Computed values

* F6 Hf1 Mn1 [R3̄]: LDA (remark: other calculations of this phase find no net moment) total magnetic moment per formula unit 5.00 μB
* Al1 Ir3 Re2 [Cmmm]: r2SCAN total magnetic moment per formula unit 0.00 μB
* Mn1 Ni5 [P6̄2m]: LDA total magnetic moment per formula unit 5.18 μB
* Fe5Sn [Cmmm]: r2SCAN+rVV10 total magnetic moment per formula unit 13.28 μB